Simulation summary

r²SCAN gives PdRb2F3I (#38) a lowest zone-center optical phonon frequency (negative if imaginary) of 38.05 1/cm. CHGNet 0.3.0 (machine-learned potential) gives wurtzite ZnS (P63mc) (+3% biaxial strain in the (11-20) plane) a lowest zone-center optical phonon frequency (negative if imaginary) of 74.14 1/cm. MACE-MPA-0 (machine-learned potential) gives Pt5PdB2 (#71) a lowest zone-center optical phonon frequency (negative if imaginary) of 42.66 1/cm. PET-OMat-S (machine-learned potential) gives Mn2LaSiGeC (#99) a lowest zone-center optical phonon frequency (negative if imaginary) of 150.3 1/cm. HISS gives HfCo2Si2 (#139) (+2% biaxial strain in the (110) plane) a lowest zone-center optical phonon frequency (negative if imaginary) of 127.5 1/cm. r²SCAN gives La2Sc3P4As (Imm2) a lowest zone-center optical phonon frequency (negative if imaginary) of 59.11 1/cm. r²SCAN gives PtMo (#51) (+1% uniaxial strain along [001], other dimensions held) a lowest zone-center optical phonon frequency (negative if imaginary) of 92.95 1/cm. MACE-MPA-0 (machine-learned potential) gives ScRh4Ga3 (R-3m) a lowest zone-center optical phonon frequency (negative if imaginary) of 100.9 1/cm. r²SCAN gives GaLa3O6 (#36) (at 12 GPa) a lowest zone-center optical phonon frequency (negative if imaginary) of 64.14 1/cm, a mean clamped-ion dielectric constant of 4.105 and a direction-averaged n(0) of 2.026. PET-OMat-S (machine-learned potential) gives GaCuLaCa (#216) a lowest zone-center optical phonon frequency (negative if imaginary) of 73.68 1/cm. HSE predicts that Ag2PdY3 (#123) has a lowest zone-center optical phonon frequency (negative if imaginary) of 55.80 1/cm. HSE gives Zn2CdBe2S5 (#160) (+2% biaxial strain in the (11-20) plane) a lowest zone-center optical phonon frequency (negative if imaginary) of 45.53 1/cm. HSE gives Ga (R-3m) a lowest zone-center optical phonon frequency (negative if imaginary) of 37.00 1/cm. PET-OMat-S (machine-learned potential) gives Hg3MgSeTe3 (#160) a lowest zone-center optical phonon frequency (negative if imaginary) of 17.98 1/cm. GGA-PBEsol predicts that InSc2Te (#194) has a lowest zone-center optical phonon frequency (negative if imaginary) of 62.64 1/cm. r²SCAN predicts that Cu2LuLaO2Se2 (#99) (+2% biaxial strain in the (100) plane, other dimensions held) has a lowest zone-center optical phonon frequency (negative if imaginary) of 34.01 1/cm. MACE-MPA-0 (machine-learned potential) gives Fe3Ge (Fm-3m) (+1.2% uniaxial strain along [111]) a lowest zone-center optical phonon frequency (negative if imaginary) of 186.2 1/cm. MACE-MPA-0 (machine-learned potential) gives Zn2InNO2 (Cmc21) a lowest zone-center optical phonon frequency (negative if imaginary) of 81.00 1/cm. HSE gives MgZrCuAg (F-43m) a lowest zone-center optical phonon frequency (negative if imaginary) of 102.9 1/cm. HSE12s predicts that CaNiAgSi2 (I-4m2) has a lowest zone-center optical phonon frequency (negative if imaginary) of 107.6 1/cm. GGA-PBEsol predicts that LaPtCu4 (P-6m2) has a lowest zone-center optical phonon frequency (negative if imaginary) of 58.93 1/cm, a ρab (phonon-limited, 300 K) of 26.94 micro-ohm cm, a phonon resistivity ρph parallel to c at T = 300 K of 11.29 micro-ohm cm, a λe-ph of 0.263 and an electron MFP at 300 K of 8.352 nm. HSE gives GaTi4C2S (#187) a lowest zone-center optical phonon frequency (negative if imaginary) of 107.3 1/cm. HSE gives ZnCuIrCa (#160) a lowest zone-center optical phonon frequency (negative if imaginary) of 86.93 1/cm. HSE predicts that AlScBa (#139) has a lowest zone-center optical phonon frequency (negative if imaginary) of 73.75 1/cm.